DFT results

Formula; Space group; Functional; Volume of the unit cell [Å³]; Number of atoms in the cell
Ba₂BeP₂ (barium beryllium phosphide); Ibam, No. 72; r2SCAN+rVV10; 528.8; 20